DFT results

- AlCdAsSe [R3m]: PBEsol minimum optical phonon frequency ω_min at the Γ point (imaginary modes negative) 48.37 cm⁻¹
- PuIClF [R3m]: r²SCAN+rVV10 hull distance 4 meV per atom, atomization energy per atom 4.55 eV/atom, ρ_calc 6.74 g/cm^3, formation energy per atom including spin-orbit coupling -2.683 eV/atom
- In2AlP2Sb [P3m1]: PBEsol ρ_calc 4.607 g/cm^3, mean nearest-neighbour distance 2.543 Å, a-axis length 4.192 Å, lattice constant c 10.43 Å, mean bond length between the Al site and its 4 nearest neighbours 2.538 Å
- PbCdCu2Te4 [I-42m]: AM05 (remark: doubtful: it includes the strain energy of another functional's geometry) enthalpy of formation -0.03 eV/atom
- MgBF5 [C2/c]: r²SCAN+rVV10 rigidity modulus 27 GPa, elastic modulus 66 GPa
- AgMg [Pnma]: r2SCAN Ag 4d projected DOS at the Fermi level (states/eV per Ag atom) 0.028
- Y5Bi4Sb [I4/m]: r²SCAN+rVV10 (remark: metallic, and in good metals electrons carry most of the heat) Pugh's ductility index (B/G) 1.63, longitudinal sound velocity 3.84 km/s, transverse sound velocity 2.23 km/s, average speed of sound 2.48 km/s, Debye temperature θ_D 235 K, amorphous limit of the lattice thermal conductivity 0.47 W/(m K)
- Y5Ca3S8 [R-3m]: r2SCAN bulk modulus 84 GPa
- ordered Mg0.6Zn0.4O [C2/m]: r2SCAN minimum optical phonon frequency ω_min at the Γ point (imaginary modes negative) 139.2 cm⁻¹
- Bi2Au2CaSr [P-3m1]: r²SCAN+rVV10 D(E_F) with spin-orbit interaction 0.04 per eV per atom
- La0.5Bi0.5VO4 [I41/amd], configurationally random alloy: r2SCAN E_mix 3.4 meV per atom, interaction parameter of mixing Ω_mix 0.081 eV per shared site, ρ_calc 5.41 g/cm^3, volume in excess of the Vegard's law prediction 0.1 %
- alpha-Al2O3, Ga dopant on an Al site adjacent to a Ti dopant on an Al site (Ga_{Al}–Ti_{Al}): HSE06 (remark: some electrons of Ga_Al(-2) may be the host's own) pair binding energy ((Ga_{Al}-Ti_{Al})³⁻ formed from Ga_{Al}²⁻ + Ti_{Al}⁻, energy cost of separating the pair) -0.57 eV